With r²SCAN, we obtain for cubic copper manganese telluride Cu₂MnTe₂ [No. 216] a mean Cu Bader volume of 15.3 Å^3, a mean Mn Bader volume of 13.4 Å^3 and a mean Te Bader volume of 32.5 Å^3.

Calculations on HfP2Se6 [Fdd2] with r²SCAN+rVV10 yield a mean Hf Bader volume of 13.3 Å^3, a mean P Bader volume of 14.5 Å^3 and a mean Se Bader volume of 36.2 Å^3.

With r²SCAN, we obtain for tetragonal ordered Hf₀.₅Zr₀.₅Ir₂Zn [No. 123] a mean Hf Bader volume of 11.3 Å^3, a mean Zr Bader volume of 11.4 Å^3, a mean Ir Bader volume of 20.0 Å^3 and a mean Zn Bader volume of 10.8 Å^3.

Calculations on orthorhombic yttrium manganese sulfide YMnS₃ [No. 62] with r²SCAN yield a mean Y Bader volume of 14.2 Å^3, a mean Mn Bader volume of 10.0 Å^3 and a mean S Bader volume of 24.6 Å^3.

Calculations on cubic intermetallic TiNiPdIn [No. 216] with r²SCAN yield a mean Ti Bader volume of 10.4 Å^3, a mean Ni Bader volume of 15.2 Å^3, a mean Pd Bader volume of 19.0 Å^3 and a mean In Bader volume of 16.5 Å^3.

With r²SCAN, we obtain for HfZr5P6 [C2/m] a mean Hf Bader volume of 13.2 Å^3, a mean Zr Bader volume of 13.5 Å^3 and a mean P Bader volume of 23.3 Å^3.

Calculations on Ca5AgSn4 [P4/mmm] with r²SCAN yield a mean Ca Bader volume of 15.1 Å^3, a mean Ag Bader volume of 33.3 Å^3 and a mean Sn Bader volume of 40.9 Å^3.

Calculations on hexagonal lanthanum nickel germanide LaNi₆Ge₄ [No. 187] with r²SCAN yield a mean La Bader volume of 19.4 Å^3, a mean Ni Bader volume of 12.4 Å^3 and a mean Ge Bader volume of 15.0 Å^3.

Calculations on tetragonal WNaKO₂F₄ [No. 129] with r²SCAN yield a mean K Bader volume of 18.5 Å^3, a mean Na Bader volume of 8.3 Å^3, a mean W Bader volume of 8.7 Å^3, a mean O Bader volume of 18.3 Å^3 and a mean F Bader volume of 15.5 Å^3.

With r²SCAN+rVV10, we obtain for triclinic C₁₂H₁₇N₃O₇ [No. 2] a mean C Bader volume of 8.5 Å^3, a mean H Bader volume of 4.2 Å^3, a mean O Bader volume of 17.8 Å^3 and a mean N Bader volume of 12.4 Å^3.

Calculations on CuGeO3 [Pbam] with r²SCAN+U yield a mean Cu Bader volume of 10.8 Å^3, a mean Ge Bader volume of 7.7 Å^3 and a mean O Bader volume of 13.9 Å^3.

With r²SCAN, we obtain for orthorhombic intermetallic Pt₇Zn₁₂ [No. 55] a mean Pt Bader volume of 19.7 Å^3 and a mean Zn Bader volume of 11.6 Å^3.

With r²SCAN, we obtain for FeN4 [C2/m] a mean Fe Bader volume of 11.2 Å^3 and a mean N Bader volume of 8.9 Å^3.

With r²SCAN, we obtain for Li2PbGeSe4 [Cm] a mean Li Bader volume of 4.0 Å^3, a mean Pb Bader volume of 27.2 Å^3, a mean Ge Bader volume of 14.9 Å^3 and a mean Se Bader volume of 36.2 Å^3.

Calculations on orthorhombic intermetallic CeIrIn₂ [No. 63] with r²SCAN yield a mean Ce Bader volume of 21.8 Å^3, a mean Ir Bader volume of 25.5 Å^3 and a mean In Bader volume of 22.0 Å^3.

Calculations on monoclinic cesium neptunium bromide Cs₃NpBr₆ [No. 14] with r²SCAN+U yield a mean Cs Bader volume of 41.4 Å^3, a mean Np Bader volume of 22.2 Å^3 and a mean Br Bader volume of 46.1 Å^3.